Simulation summary

* AlCdLa3S7 in P63, hexagonal: r²SCAN volume of the conventional unit cell (Z = 2) 565.2 Å³
* Al2In3NSb4 in R3m, rhombohedral: PET-OMAD-S (machine-learned potential) cell volume V (hexagonal axes) 841.3 Å³, number of formula units Z 3
* CdSrBa2S4 in Cmmm, orthorhombic: r²SCAN cell volume 467.1 Å³, number of formula units Z 2
* BaLaZn2Ge2 in P-3m1: LAK unit-cell volume 159.0 Å³, number of formula units Z 1, volume per atom 26.50 Å³
* cubic ScF3: SCAN cell volume V (4 atoms) 65.35 Å³, volume per atom 16.34 Å³
* 2H-SiC: r²SCAN unit-cell volume (Z = 2) 41.31 Å³
* Mn2YGeSi in I4mm, tetragonal: PBEsol cell volume V 155.9 Å³, number of formula units Z 2, volume per atom 15.59 Å³
* VNbZrN3 in P-3m1, trigonal: r2SCAN+rVV10 unit cell volume (Z = 2) 125.4 Å³
* CdPb3Te4 in Pmmm, orthorhombic: r2SCAN+rVV10+SOC unit cell volume (Z = 1) 259.0 Å³
* InAlPt2Pd4 in I4/mmm, tetragonal: HSE06 unit cell volume 244.8 Å³, number of formula units Z 2
* InN in F-43m: LDA volume of the conventional unit cell 122.8 Å³, number of formula units Z 4, volume per atom 15.36 Å³
* bct Sn in I4/mmm: rSCAN conventional cell volume (2 atoms) 54.45 Å³
* SnPt2S2Te2Se2 in Cm: HSE06+D3(BJ) (remark: doubtful: it relaxed to a cell whose proportions differ from the given one's by over 8%) volume of the unit cell (18 atoms) 386.6 Å³
* Al2InGaN4 in P2/m, monoclinic: PBEsol volume of the conventional unit cell (8 atoms) 77.48 Å³
* Sc2YC2 in P-3m1, trigonal: HSE06 cell volume 91.58 Å³, number of formula units Z 1, volume per atom 18.32 Å³
* Mg2InS2Br3 in C2/m: r²SCAN volume of the unit cell (32 atoms) 869.1 Å³
* Sr2NCl in R-3m, rhombohedral: PET-MAD-S 1.6 (machine-learned potential) unit cell volume (hexagonal axes, Z = 3) 278.4 Å³
* Ca2N in R-3m, rhombohedral: vdW-DF3-opt2 volume of the conventional unit cell (hexagonal axes, 9 atoms) 208.3 Å³, volume per atom 23.15 Å³
* Fe2Mn6V7 in P4/mmm, tetragonal: r²SCAN cell volume V 391.2 Å³, number of formula units Z 2
* B2 AlIr: LDA unit cell volume 26.23 Å³, number of formula units Z 1
* CsNaLi3Cl5 in Pm: r²SCAN volume of the unit cell (10 atoms) 245.4 Å³, volume per atom 24.54 Å³
* Th2Cu in I4/mcm: r2SCAN+rVV10 unit cell volume 300.2 Å³, number of atoms in the cell 12, volume per atom 25.02 Å³
* Hg2FeBa2F10 in C2/m, monoclinic: PBE+U conventional cell volume 966.0 Å³, number of atoms in the cell 60
* zinc-blende GaN in F-43m: LDA volume of the conventional unit cell 88.63 Å³, number of atoms in the cell 8
* Cu2Pt2Te3S in I4/mmm, tetragonal: SevenNet-l3i5 (machine-learned potential) conventional cell volume 318.7 Å³, number of formula units Z 2
* ZnCo8Sc3 in R3m, rhombohedral: r²SCAN cell volume V (hexagonal axes, Z = 3) 479.9 Å³
* Cu4CaSb2 in R-3m, rhombohedral: MACE-MPA-0 (machine-learned potential) unit cell volume (hexagonal axes) 393.0 Å³, number of atoms in the cell 21
* Ba4Pa2O9 in P63/mmc: r²SCAN unit-cell volume 609.9 Å³, number of formula units Z 2
* Au8Ag3Al2 in Cmmm: r²SCAN unit cell volume (26 atoms) 479.9 Å³
* Ga4Ag4Se3S5 in P1, triclinic: SevenNet-0 (machine-learned potential) cell volume 376.1 Å³, number of formula units Z 1, volume per atom 23.50 Å³
* InCoAgPd3 in P3m1, trigonal: MACE-MPA-0 (machine-learned potential) unit-cell volume (6 atoms) 96.85 Å³, volume per atom 16.14 Å³
* TiTe4 in P4/mcc: BEEF-vdW volume of the unit cell (10 atoms) 304.7 Å³